First-principles data

Formula & Space group & Theory & Result \\
\hline
tetragonal Y2ScCu3 & P4/mmm, tetragonal & PET-OMAD-S (machine-learned potential) & volume of the unit cell 113.0 Å³; number of atoms in the cell 6 \\
monoclinic Y2ScAlO6 & C2/m, monoclinic & SevenNet-0+D3(BJ) (machine-learned potential) & volume of the unit cell 227.4 Å³; number of atoms in the cell 20 \\
monoclinic ZnHg3TeSe3 & Cm, monoclinic & DFT-LDA & volume of the unit cell 443.8 Å³; number of formula units Z 2; volume per atom 27.74 Å³ \\
cubic Ca2AuAs & Fm-3m, cubic & GGA-PBEsol & volume of the unit cell (Z = 4) 365.6 Å³ \\
AgPt7 & R-3m & GGA-PBEsol & volume of the unit cell (hexagonal axes) 363.9 Å³; number of atoms in the cell 24; volume per atom 15.16 Å³ \\
SbVAs2Cl2 & P-6m2 & PBE+D3(BJ) & volume of the unit cell (6 atoms) 136.6 Å³ \\
cubic PrFe4Co3O12 & Im-3, cubic & PBE+U & volume of the unit cell 421.2 Å³; number of formula units Z 2; volume per atom 10.53 Å³ \\
orthorhombic PdSb2 & Pnnm, orthorhombic & SCAN & volume of the unit cell 140.6 Å³; number of formula units Z 2 \\